{"formula": "C9H7NaO7", "sg": "P-1", "case": "(101) surface, ending in O over H", "xc": "r2SCAN+rVV10", "surface energy [J/m²]": 0.24}
{"formula": "ilmenite SnMgO₃", "case": "V_Sn defect", "xc": "r2SCAN with HSE06 band edges", "unpaired electrons (charge -3)": 1, "unpaired electrons (charge -4)": 0.00}
{"formula": "trigonal C₆H₁₆ClN", "sg": "P31c, no. 159", "case": "at 1.5 GPa", "xc": "TM", "calculated band gap [eV]": 6.07}
{"formula": "monoclinic ordered Mg₀.₅Zn₀.₅Hf₀.₅Ti₀.₅N₂", "sg": "P2/m, no. 10", "case": "-1.2% biaxial strain in the (001) plane", "xc": "DFT (r2SCAN)", "lowest optical phonon at the zone centre (negative if imaginary) [cm⁻¹]": -186.5}
{"formula": "rhombohedral RuCoFe₆", "sg": "R3̄m, no. 166", "xc": "DFT (r2SCAN)", "permittivity at 633 nm (ε1)": -4.9, "permittivity at 633 nm (ε2)": 24}
{"formula": "tetragonal NiPt₂Ru₃", "sg": "P4/mmm, no. 123", "case": "+1.5% biaxial strain in the (100) plane", "xc": "hybrid DFT (HSE06)", "lowest optical phonon at the zone centre (negative if imaginary) [cm⁻¹]": 86.33}
{"formula": "trigonal TlKS", "sg": "P3m1, no. 156", "xc": "DFT (r2SCAN)", "highest zone-centre vibration of the computed cell [cm⁻¹]": 227.8}
{"formula": "orthorhombic Ga₃Cu₂Zr", "sg": "Cmmm, no. 65", "xc": "DFT (r2SCAN)", "interband ε2 (0.5 eV)": 43, "interband ε2 (0.75 eV)": 25, "interband ε2 (1 eV)": 22, "interband ε2 (1.25 eV)": 21, "interband ε2 (1.5 eV)": 19, "interband ε2 (2 eV)": 19}
{"formula": "tetragonal Ga₂Ni₄Co₂C", "sg": "P4/mmm, no. 123", "xc": "DFT (r2SCAN)", "electrons per atom (filled shells, Ga 4p)": 2.4, "band centre from the Fermi level (filled shells, Ga 4p) [eV]": -4.25, "electrons per atom (filled shells, C 2p)": 3.4, "band centre from the Fermi level (filled shells, C 2p) [eV]": -6.23}
{"formula": "orthorhombic MgSe₂O₅", "sg": "Pbcn, no. 60", "case": "free holes", "xc": "HSE06 + SOC", "Seebeck coefficient at 600 K (doping 1e+18 per cm³) [μV/K]": 639, "Seebeck coefficient at 600 K (doping 1e+19 per cm³) [μV/K]": 441, "Seebeck coefficient at 600 K (doping 1e+20 per cm³) [μV/K]": 248, "Seebeck coefficient at 600 K (doping 1e+21 per cm³) [μV/K]": 86}
{"formula": "orthorhombic Sc₂Cu₃RbS₅", "sg": "Cmcm, no. 63", "xc": "r2SCAN shifted to the HSE06 gap", "refractive index at long wavelengths": 2.72, "electronic permittivity": 7.41, "refractive index at 589 nm": 3.08, "birefringence at long wavelengths": 0.113, "birefringence at 589 nm": 0.187, "onset of direct absorption at 1 per μm [eV]": 2.38}
{"formula": "hexagonal RhY₂As₂", "sg": "P6₃/mmc, no. 194", "xc": "DFT (r2SCAN)", "interband ε2 (0.5 eV)": 23, "interband ε2 (0.75 eV)": 22, "interband ε2 (1 eV)": 26, "interband ε2 (1.25 eV)": 19, "interband ε2 (1.5 eV)": 17, "interband ε2 (2 eV)": 8.6}
{"formula": "tetragonal Ru₂LaGeP", "sg": "I4mm, no. 107", "case": "(001) surface, outermost layer La, subsurface P", "xc": "DFT (r2SCAN)", "work function [eV]": 2.55}
{"formula": "F-43m BAs(110) on P-4m2 AlInAs2(112) [zincblende (110)]", "xc": "r2SCAN+rVV10", "work of separation [J/m²]": 1.39, "shortest distance across [Å]": 2.06, "interface dipole [eV]": 0.690}
{"formula": "amorphous Zr₀.₆₆Hf₀.₁₈Mg₀.₁₆O₁.₈₄", "xc": "r2SCAN with HSE06's shift", "remark": "a learned potential made the glass", "calculated Tauc gap [eV]": 5.245, "refractive index at 633 nm": 2.101}
{"formula": "monoclinic Ba₅GeN₂", "sg": "P2₁/m, no. 11", "xc": "DFT (r2SCAN)", "remark": "the magnetic order is undecided", "largest atomic moment [μB]": 0.05, "magnetisation [T]": 0.01, "size of the spin polarisation at Fermi level [%]": 0.00}